Compound; Symmetry; System; Functional; Remark; Result
Cd₅Hg₂S₆Se; Imm2; under uniaxial strain of +2% in the [100] direction, other dimensions fixed; r²SCAN; -; "energy relative to the unstrained cell 2.770 meV/atom; uniaxial stress, positive in tension 1.688 GPa"
Au; Fm-3m; +2.4% uniaxial strain along [110]; r2SCAN+D3(BJ); doubtful: the k-mesh, or the interpolation on it, may be too coarse; "energy relative to the unstrained cell -1.702 meV/atom; uniaxial stress, positive in tension -0.360 GPa"
1T-PtS2; P-3m1; +3.38% shear strain between [1-100] and [0001]; r2SCAN+D3(BJ); -; "energy relative to the unstrained cell 1.618 meV/atom; shear stress 0.796 GPa"
β-BeO; -; -2% axial strain in the [110] direction; MS0; -; "energy relative to the unstrained cell 3.454 meV/atom; uniaxial stress, positive in tension -7.376 GPa"
ordered CdS₀.₂Se₀.₂Te₀.₆; R3m; +0.8% axial strain in the [0001] direction; PET-OMAD-S (machine-learned potential); -; "energy relative to the unstrained cell 0.346 meV/atom; uniaxial stress, positive in tension 0.450 GPa"
Ga₂SiS; I4̄2d; +2% axial strain in the [100] direction; r²SCAN; -; "energy relative to the unstrained cell 1.910 meV/atom; uniaxial stress, positive in tension 1.450 GPa"
ordered Sn₀.₁Ge₀.₃Si₀.₆; Imm2; [001], [010] shear strain component = +0.75%; optPBE-vdW; -; "energy relative to the unstrained cell 0.240 meV/atom; shear stress 0.446 GPa"
CrTe₂; Pnnm; (001) plane strained biaxially by +0.5%; MACE-MPA-0 (machine-learned potential); not the ground state; "energy relative to the unstrained cell 0.437 meV/atom; mean in-plane stress, positive in tension 0.539 GPa"
Ti₂InC MAX phase; -; +3.6% (101̄0) biaxial strain, out-of-plane dimension fixed; r²SCAN; doubtful: two programs disagree under PBEsol; energy relative to the unstrained cell 37.21 meV/atom
ScAl3N4; P3m1; +1% biaxial strain in the (0001) plane; GGA-PBEsol; -; "energy relative to the unstrained cell 2.256 meV/atom; mean in-plane stress, positive in tension 3.237 GPa"
ordered BaGeAs₀.₅P₁.₅; C2; under uniaxial strain of +1.6% in the [001] direction, other dimensions fixed; vdW-DF-C09; -; "energy relative to the unstrained cell 2.090 meV/atom; uniaxial stress, positive in tension 1.577 GPa"
TaNb₅As₂P₄; Imm2; (001) plane strained biaxially by -3%; r2SCAN+SOC; -; "energy relative to the unstrained cell 34.74 meV/atom; mean in-plane stress, positive in tension -11.23 GPa"
Na₂HgO₂; I4/mmm; -1% axial strain in the [100] direction; GGA-PBEsol; -; "energy relative to the unstrained cell 0.433 meV/atom; uniaxial stress, positive in tension -0.717 GPa"
laitakarite (Bi4Se3); R-3m; +2.4% uniaxial strain along [0001]; r2SCAN+D3(BJ); -; "energy relative to the unstrained cell 1.272 meV/atom; uniaxial stress, positive in tension 0.540 GPa"
W; Im-3m; +2.25% uniaxial strain along [110]; WC; doubtful; energy relative to the unstrained cell 8.941 meV/atom
Hf₂GeN₄; I4̄2d; +2.4% axial strain in the [001] direction; GGA-PBEsol; -; "energy relative to the unstrained cell 5.172 meV/atom; uniaxial stress, positive in tension 5.354 GPa"
In₈NAs₇; R3; [11̄00], [0001] shear strain component = +1.5%; PET-MAD-S 1.6 (machine-learned potential); -; "energy relative to the unstrained cell 0.459 meV/atom; shear stress 0.419 GPa"
ordered In₀.₂Al₀.₈P₀.₂As₀.₈; R3m; +3% (0001) biaxial strain, out-of-plane dimension fixed; PET-OMat-S+D3(BJ) (machine-learned potential); -; "energy relative to the unstrained cell 20.99 meV/atom; mean in-plane stress, positive in tension 4.511 GPa"
CuCo₅; Cmmm; (100) plane strained biaxially by +2.25%; MEAM (force field); -; "energy relative to the unstrained cell 8.852 meV/atom; mean in-plane stress, positive in tension 4.476 GPa"
Cs2HgClBr3; Immm; +1% biaxial strain in the (100) plane, other dimensions held; r²SCAN; -; "energy relative to the unstrained cell 0.895 meV/atom; mean in-plane stress, positive in tension 0.354 GPa"
ordered Ge₀.₅Si₀.₅O₂; P4̄2₁m; (100) plane strained biaxially by -0.8%; MACE-MPA-0 (machine-learned potential); -; "energy relative to the unstrained cell 1.711 meV/atom; mean in-plane stress, positive in tension -3.872 GPa"
ordered SnS₁.₅Te₀.₅; P3̄m1; +1% (0001) biaxial strain, out-of-plane dimension fixed; r2SCAN+rVV10+SOC; -; "energy relative to the unstrained cell 2.257 meV/atom; mean in-plane stress, positive in tension 1.378 GPa"
In4PSb3; R3m; -1.5% biaxial strain in the (0001) plane; r2SCAN+SOC; -; "energy relative to the unstrained cell 4.621 meV/atom; mean in-plane stress, positive in tension -1.545 GPa"
TiMoGeC₃; P3m1; (0001) plane strained biaxially by +1.6%; HISS; -; "energy relative to the unstrained cell 8.436 meV/atom; mean in-plane stress, positive in tension 6.622 GPa"
Sb₃AlNAs₃; Cm; (001) plane strained biaxially by -3%; GGA-PBEsol; -; "energy relative to the unstrained cell 10.45 meV/atom; mean in-plane stress, positive in tension -2.458 GPa"
Ti₂Sn; P6₃/mmc; (0001) plane strained biaxially by +3%; HSE12; -; "energy relative to the unstrained cell 31.33 meV/atom; mean in-plane stress, positive in tension 8.861 GPa"
MgZnO2; P-4m2; -2% uniaxial strain along [001]; GGA-PBEsol; -; "energy relative to the unstrained cell 0.783 meV/atom; uniaxial stress, positive in tension -0.876 GPa"
BaZrN₂; R3̄m; +1.6% (101̄0) biaxial strain, out-of-plane dimension fixed; MACE-MPA-0 (machine-learned potential); -; "energy relative to the unstrained cell 7.735 meV/atom; mean in-plane stress, positive in tension 4.542 GPa"
KNaTeBr₆; P312; under uniaxial strain of +1% in the [112̄0] direction, other dimensions fixed; PET-OMat-S (machine-learned potential); -; "energy relative to the unstrained cell 0.198 meV/atom; uniaxial stress, positive in tension 0.158 GPa"
ordered Sn₀.₂₅Si₀.₇₅; Imm2; +0.8% axial strain in the [001] direction; r²SCAN; -; "energy relative to the unstrained cell 0.639 meV/atom; uniaxial stress, positive in tension 1.096 GPa"
In₅GaP₄Sb₂; Pmm2; (010) plane strained biaxially by +1.6%; r²SCAN; -; "energy relative to the unstrained cell 5.094 meV/atom; mean in-plane stress, positive in tension 1.775 GPa"
Rb₂KInBr₄; P2/m; -1% axial strain in the [001] direction; WC; -; "energy relative to the unstrained cell 0.145 meV/atom; uniaxial stress, positive in tension -0.123 GPa"